Computed values

* Ca2GeS4 [Pnma]: r2SCAN unit-cell volume (28 atoms) 711.5 Å³
* V5Sb4 [I4/m]: r2SCAN unit-cell volume (18 atoms) 369.0 Å³
* VO2(M1) [P21/c]: HSE06 unit-cell volume 118.4 Å³, number of atoms in the cell 12
* W3CrCN3 [P3m1]: PBEsol unit-cell volume 77.17 Å³, number of formula units Z 1
* Cd8ZnBeS4Te6 [Pm]: PBEsol unit-cell volume (Z = 1) 567.3 Å³, volume per atom 28.36 Å³
* Cu6Cs [P-3m1]: r2SCAN+rVV10 unit-cell volume (28 atoms) 662.8 Å³, volume per atom 23.67 Å³
* GaGeP [P3m1]: PET-MAD-S 1.6 (machine-learned potential) unit-cell volume (6 atoms) 126.8 Å³, volume per atom 21.13 Å³
* BiNaS2 [I41/amd]: PET-OMat-S (machine-learned potential) unit-cell volume (16 atoms) 384.5 Å³
* CaCl2 [P42/mnm]: r2SCAN+rVV10 unit-cell volume (6 atoms) 168.0 Å³
* GaNaGeO4 [I-4]: r2SCAN unit-cell volume 199.2 Å³, number of formula units Z 2
* Aurivillius-phase Ta2Bi2BaO9 [I4/mmm]: r2SCAN+rVV10 unit-cell volume 378.8 Å³, number of atoms in the cell 28
* CsO4I [F-43m]: HSE06 unit-cell volume 637.2 Å³, number of formula units Z 4, volume per atom 26.55 Å³
* Hf3TaN [Pm-3m]: r2SCAN unit-cell volume (5 atoms) 87.55 Å³
* Pd2Ge [P63/mmc]: PBEsol unit-cell volume (Z = 2) 88.48 Å³
* GaPt2Zr2Sb [Pmn21]: r2SCAN+D3 unit-cell volume 245.5 Å³, number of formula units Z 2
* Pt5Pd3 [I4/mmm]: PBEsol unit-cell volume 236.6 Å³, number of formula units Z 2